DFT results

Q: What does the study of doping limits (r²SCAN+rVV10, against HSE06's band edges) give for rhombohedral Sn₂W₃O₈ (space group R3m)?
A: The E_F − E_V at the p-type doping limit is 0.07 eV, the n-type dopability limit below the conduction-band minimum (CBM) is 0.15 eV and the lower of the n-type and p-type doping limits is 0.07 eV.